Simulation summary

the (001) NiSO$_4$ surface (space group Cmcm) (a half-occupied layer of Ni termination above O) was studied in r2SCAN+U, where its empty surface state depth below E$_C$ equals 1.10 eV and its half the trace of the surface stress tensor (tensile positive) equals -0.3 N/m. Within r2SCAN+U, the (11$\bar{2}$0) 2H-CuCrO$_2$ surface (CuCrO$_2$ termination above CuCrO$_2$) is found to have an empty surface state depth below E$_C$ of 0.76 eV and a half the trace of the surface stress tensor (tensile positive) of 0.4 N/m. the (110) thortveitite-type Mn$_2$P$_2$O$_7$ surface (2 O termination above Mn) was studied in r2SCAN+U, where its empty surface state depth below E$_C$ equals 0.38 eV and its half the trace of the surface stress tensor (tensile positive) equals 2.3 N/m. Within DFT-r2SCAN, the (100) sulvanite-type Cu$_3$TaS$_4$ surface (space group P$\bar{4}$3m) (a half-occupied layer of Cu termination above 2 S) is found to have an empty surface state depth below E$_C$ of 0.38 eV and a half the trace of the surface stress tensor (tensile positive) of -0.1 N/m. the (001) α-WO$_3$ surface (space group P4/ncc) (a half-occupied layer of O termination above W, 4 O, W and 2 O) was studied in DFT-r2SCAN, where its empty surface state depth below E$_C$ equals 0.21 eV and its half the trace of the surface stress tensor (tensile positive) equals 1.0 N/m. the (001) Na$_2$SrMg(PO$_4$)$_2$ surface (space group C2/c) (a half-occupied layer of Sr termination above O) was studied in DFT-r2SCAN, where its empty surface state depth below E$_C$ equals 1.11 eV and its half the trace of the surface stress tensor (tensile positive) equals 0.9 N/m. Within DFT-r2SCAN, the (100) surface of Sr8RhSi2O14 (space group C2) (ending in O over O and Sr) is found to have an empty surface state depth below E$_C$ of 0.15 eV and a half the trace of the surface stress tensor (tensile positive) of 0.4 N/m.